First-principles data

TaNi3/diamond(001) interface by r²SCAN with HSE06 band edges (remark: this method failed its lab check) -> Schottky barrier height for electrons 4.65 eV, Schottky barrier height for holes 0.64 eV
WSe2(0001) (P63/mmc) with a NdTe(100) (Fm-3m) overlayer by r²SCAN+rVV10 with HSE06 band edges (remark: this method failed a lab check: a barrier's change between two metals on one substrate; 4f levels left out) -> Schottky barrier height for electrons 0.333 eV, Schottky barrier height for holes 1.08 eV
interface between Mo(110) and Sr-ended SrHfO3(010) (orthorhombic perovskite structure) by r²SCAN+rVV10 with HSE06 band edges -> Schottky barrier height for electrons 1.72 eV
substitutional In on the Si site at the TiSi(001)/Si(111) interface, 1.95 x 10^14 cm^-2 by r2SCAN (remark: a nearly equal site gives another shift; an idealized interface; this method failed its lab check) -> n-type SBH 0.53 eV, SBH for holes 0.24 eV
interface between Ir(001) and BaWO4(001) (scheelite structure) by r²SCAN+rVV10 with HSE06 band edges -> Schottky barrier height for electrons 2.31 eV
V3Sn/Ga2AsSb(001) interface by r²SCAN with HSE06 band edges (remark: this method failed its lab check) -> Schottky barrier height for electrons 0.21 eV, Schottky barrier height for holes 0.20 eV
TiGa3/H-terminated diamond(001) interface by r²SCAN with HSE06 band edges (remark: this method failed its lab check) -> Schottky barrier height for electrons 4.89 eV, Schottky barrier height for holes 0.41 eV
ZnS(0001)A (P63mc) with a Cu(111) (Fm-3m) overlayer by r²SCAN+rVV10 with HSE06 band edges (remark: this method failed a lab check: a barrier's change between two metals on one substrate) -> Schottky barrier height for electrons 1.80 eV, Schottky barrier height for holes 1.64 eV; vs expt.: Cu on ZnS: Schottky barrier for electrons 1.75 eV (300 K, vacuum cleaved, photoresponse)
R-3m Sb(0001) on P-3m1 CaI2(0001) by r²SCAN+rVV10 with HSE06 band edges (remark: this method failed a lab check: a barrier's change between two metals on one substrate) -> Schottky barrier height for electrons 1.82 eV, Schottky barrier height for holes 2.46 eV
K/β-Ga2O3(001) interface by r²SCAN with HSE06 band edges (remark: this method failed its lab check) -> Schottky barrier height for electrons -0.29 eV, Schottky barrier height for holes 4.47 eV
BN(0001) (P63/mmc) with a NbSe2(0001) (P63/mmc) overlayer by r²SCAN+rVV10 with HSE06 band edges (remark: this method failed a lab check: a barrier's change between two metals on one substrate) -> Schottky barrier height for electrons 4.41 eV, Schottky barrier height for holes 1.10 eV
interface between Pt3Sn(111) and ZnF2(110) (rutile structure) by r²SCAN+rVV10 with HSE06 band edges -> Schottky barrier height for electrons 1.53 eV
Ho/SiGe(001) interface by r²SCAN with HSE06 band edges (remark: 4f levels left out) -> Schottky barrier height for electrons 0.29 eV, Schottky barrier height for holes 0.74 eV
ScGe on Si(110) by r²SCAN with HSE06 band edges -> Schottky barrier height for electrons 0.27 eV, Schottky barrier height for holes 0.85 eV
B(10-11) (R-3m) with a TaN(11-20) (P-6m2) overlayer by r²SCAN+rVV10 with HSE06 band edges (remark: this method failed a lab check: a barrier's change between two metals on one substrate) -> Schottky barrier height for electrons 1.32 eV, Schottky barrier height for holes 0.74 eV
WSi2/ZnSe(110) interface by r²SCAN with HSE06 band edges (remark: this method failed a lab check: a barrier's change between two contacts on one III–V crystal; this method failed a lab check: a barrier's change between two nitrides or other such compounds on Si or Ge) -> Schottky barrier height for electrons 0.94 eV, Schottky barrier height for holes 1.35 eV
Ti2AlC on InGaP2(001) by r²SCAN with HSE06 band edges (remark: this method failed a lab check: a barrier's change between two contacts on one III–V crystal; this method failed a lab check: a barrier's change between two nitrides or other such compounds on Si or Ge) -> Schottky barrier height for electrons 0.50 eV, Schottky barrier height for holes 1.23 eV
VH2 on Ge(111) by r²SCAN with HSE06 band edges (remark: this method failed its lab check) -> Schottky barrier height for electrons 0.72 eV, Schottky barrier height for holes -0.06 eV
Si(111) (Fd-3m) with a Ni2In3(0001) (P-3m1) overlayer by r²SCAN+rVV10 with HSE06 band edges (remark: this method failed a lab check: a barrier's change between two metals on one substrate) -> Schottky barrier height for electrons 0.863 eV, Schottky barrier height for holes 0.252 eV
P4/mmm MnAl(201) on Fm-3m Na2Se(110) by r²SCAN+rVV10 with HSE06 band edges (remark: this method failed a lab check: a barrier's change between two metals on one substrate) -> Schottky barrier height for electrons 0.125 eV, Schottky barrier height for holes 2.82 eV
LaIr5 on AlN(000-1) by r²SCAN with HSE06 band edges (remark: this method failed its lab check) -> Schottky barrier height for electrons 2.87 eV, Schottky barrier height for holes 2.74 eV
monolayer GaSe on Pd(100) by r²SCAN+rVV10 with HSE06 band edges (remark: this method failed a lab check: a barrier's change between two contacts, against spectra) -> Schottky barrier height for electrons 1.20 eV, Schottky barrier height for holes 1.79 eV
Gd2O3(110) (Ia-3) with a Mg(0001) (P63/mmc) overlayer by r²SCAN+rVV10 with HSE06 band edges (remark: this method failed a lab check: a barrier's change between two metals on one substrate; 4f levels left out) -> Schottky barrier height for electrons 0.983 eV, Schottky barrier height for holes 4.41 eV
interface between Au(001) and SrF2(111) (fluorite structure) by r²SCAN+rVV10 with HSE06 band edges -> Schottky barrier height for electrons 4.46 eV
interface between Ag(001) and La2SiO5(−101) (X1 oxyorthosilicate structure) by r²SCAN+rVV10 with HSE06 band edges -> Schottky barrier height for electrons 2.61 eV
Mo/ZnTe(001) interface by r²SCAN with HSE06 band edges (remark: this method failed a lab check: a barrier's change between two contacts on one III–V crystal; this method failed a lab check: a barrier's change between two nitrides or other such compounds on Si or Ge) -> Schottky barrier height for electrons 1.41 eV, Schottky barrier height for holes 0.545 eV
interface between Zn(0001) and YAlO3(100) (orthorhombic perovskite structure) by r²SCAN+rVV10 with HSE06 band edges -> Schottky barrier height for electrons 3.11 eV
B_Si at the C54-TiSi2(111)/Si(001) interface, 1.12 x 10^14 cm^-2 by r2SCAN (remark: another sort of site lies lower; a lone dopant may differ; an idealized interface; this method failed its lab check) -> n-type SBH 0.42 eV, SBH for holes 0.36 eV
BaTiO3(100) (P4mm) with a ScAs(100) (Fm-3m) overlayer by r²SCAN+rVV10 with HSE06 band edges (remark: this method failed a lab check: a barrier's change between two metals on one substrate) -> Schottky barrier height for electrons 0.22 eV, Schottky barrier height for holes 3.07 eV
CaF2(110) (Fm-3m) with a TbHg(110) (Pm-3m) overlayer by r²SCAN+rVV10 with HSE06 band edges (remark: this method failed a lab check: a barrier's change between two metals on one substrate; 4f levels left out) -> Schottky barrier height for electrons 1.50 eV, Schottky barrier height for holes 7.99 eV
Cu2ZnGeSe4(001) (I-42m) with an Au(100) (Fm-3m) overlayer, coincidence cell 2 by r²SCAN+rVV10 with HSE06 band edges (remark: this method failed a lab check: a barrier's change between two metals on one substrate) -> Schottky barrier height for electrons 0.228 eV, Schottky barrier height for holes 0.568 eV
MgSiN2(010) (Pna21) with a Nb3Pt(110) (Pm-3n) overlayer, coincidence cell 2 by r²SCAN+rVV10 with HSE06 band edges (remark: this method failed a lab check: a barrier's change between two metals on one substrate) -> Schottky barrier height for electrons 2.45 eV, Schottky barrier height for holes 3.13 eV